Computed values

Within HISS+SOC, NbGe$_2$ (space group I4/mmm, No. 139) (on the lattice of VGe2) is found to have a density of states N(E) averaged over approximately E$_F$ ± 0.2 eV of 0.199 states/eV per atom and an average v$_F$ of 9.763 10⁵ m/s.
Within r2SCAN+rVV10, MoPt2-type CrNi2 (space group Immm) is found to have a density of states N(E) averaged over approximately E$_F$ ± 0.2 eV of 0.882 states/eV per atom and an average v$_F$ of 3.005 10⁵ m/s.
Within mBEEF, Ta2InAl (space group I-4m2) is found to have a density of states N(E) averaged over approximately E$_F$ ± 0.2 eV of 0.584 states/eV per atom and an average v$_F$ of 4.310 10⁵ m/s.
Within BLYP, VCu3 (space group P63/mmc) is found to have a density of states N(E) averaged over approximately E$_F$ ± 0.2 eV of 0.926 states/eV per atom and a maximum spin magnetic moment on a single atom of 1.937 μB.
Ir$_4$FeSr$_2$Ge$_3$ (space group P-4m2, No. 115) (on the lattice of Ca2FeIr4Ge3) was studied in v2-sregTM, where its density of states N(E) averaged over approximately E$_F$ ± 0.2 eV equals 0.562 states/eV per atom, its spin polarisation near the Fermi level equals -33.58 % and its maximum spin magnetic moment on a single atom equals 2.860 μB.
Cu$_2$NiMn (space group I-4m2, No. 119) was studied in r2SCAN, where its density of states N(E) averaged over approximately E$_F$ ± 0.2 eV equals 0.364 states/eV per atom, its average v$_F$ equals 6.378 10⁵ m/s, its spin polarisation near the Fermi level equals -13.50 % and its maximum spin magnetic moment on a single atom equals 3.815 μB.
Within N12, GaNi$_2$Zn (space group Fm-3m, No. 225) is found to have a density of states N(E) averaged over approximately E$_F$ ± 0.2 eV of 0.504 states/eV per atom and an average v$_F$ of 6.353 10⁵ m/s.
Within OFR2, TaGe$_2$ (space group P6$_4$22, No. 181) (on the lattice of TaSi2) (remark: doubtful) is found to have a density of states N(E) averaged over approximately E$_F$ ± 0.2 eV of 0.338 states/eV per atom.
IrLaGe$_3$ (space group I4mm, No. 107) was studied in PBEsol, where its density of states N(E) averaged over approximately E$_F$ ± 0.2 eV equals 0.308 states/eV per atom.
Within HISS, CuMn$_4$C$_2$As (space group P-6m2, No. 187) (on the lattice of Mn4AuC2As) is found to have a density of states N(E) averaged over approximately E$_F$ ± 0.2 eV of 0.322 states/eV per atom, a spin polarisation near the Fermi level of 15.21 % and a maximum spin magnetic moment on a single atom of 4.008 μB.
Within PBEsol, InPd$_4$Lu (space group F-43m, No. 216) (on the lattice of LuCu4In) is found to have a density of states N(E) averaged over approximately E$_F$ ± 0.2 eV of 0.489 states/eV per atom.
Hg$_3$Pt$_3$La$_2$ (space group Amm2, No. 38) was studied in r2SCAN, where its density of states N(E) averaged over approximately E$_F$ ± 0.2 eV equals 0.481 states/eV per atom.
Within r2SCAN+SOC, Mo$_2$WTaN$_4$ (space group P-3m1, No. 164) is found to have a density of states N(E) averaged over approximately E$_F$ ± 0.2 eV of 0.325 states/eV per atom.
Within rVV10, Ni$_4$CoMn (space group Pmm2, No. 25) (at 10 GPa) is found to have a density of states N(E) averaged over approximately E$_F$ ± 0.2 eV of 1.494 states/eV per atom, a spin polarisation near the Fermi level of -14.27 % and a maximum spin magnetic moment on a single atom of 2.461 μB.